r2SCAN predicts that La3In2Al (#164) has a shear modulus of 24.9 GPa, a Young's modulus of 64.3 GPa, a ν of 0.29, a crystal density of 6.22 g/cc, a bulk modulus of 51.8 GPa and an elastic anisotropy index Aᵁ of 2.9.

r2SCAN predicts that TiRh4Al (I4/mmm) has a shear modulus of 127 GPa and a Young's modulus of 324 GPa.

r2SCAN gives Tm4Se3S3 (#199) a shear modulus of 29 GPa and a Young's modulus of 75 GPa.

r2SCAN predicts that TiTaCu2Si4 (P4mm) has a shear modulus of 113 GPa, a Young's modulus of 275 GPa, a ν of 0.22, a crystal density of 7.08 g/cc, a bulk modulus of 161 GPa and an elastic anisotropy index Aᵁ of 0.31.